r2SCAN predicts that Pd4InGe [Pnma] has a Vzz at the In nucleus of 10.3 ×10²¹ V/m², a quadrupole asymmetry parameter for indium of 0.57, an absolute value of eQV_zz/h at the indium nucleus of 192 MHz, a frequency of the uppermost In NQR line of 31.1 MHz, a Vzz at the Ge nucleus of -3.05 ×10²¹ V/m² and a quadrupole asymmetry parameter for germanium of 0.10.
r2SCAN+rVV10 gives AgAu3S2 [#166] a Vzz at the Ag nucleus of -15.2 ×10²¹ V/m², a quadrupole asymmetry parameter for silver of 0.00, a Vzz at the S nucleus of 1.87 ×10²¹ V/m², a quadrupole asymmetry parameter for sulfur of 0.00, an absolute value of eQV_zz/h at the sulfur nucleus of 3.13 MHz and a frequency of the uppermost S NQR line of 1.57 MHz.